Zr3Sb (space group No. 63), (010) slab | r2SCAN | work function: 3.2 eV
Al0.6875In0.3125N/Ga0.75In0.25N heterostructure, coherently strained to (0001)-oriented In0.375Ga0.625N | HSE06+SOC (remark: this method failed a lab check: barrier for holes) | hole barrier from the first layer into the second: -0.228 eV
rock-salt LiBr (space group No. 225) | r2SCAN | formation energy: -1.7 eV/atom; vs lab value: formation enthalpy = -83.9 kcal/mol (NaCl type, 298 K)
HfFeBC (space group No. 129), (001)-plane biaxial strain: +4.5%, cell clamped out of plane | PBEsol (remark: not the ground state) | net magnetic moment: 0.3 μB/atom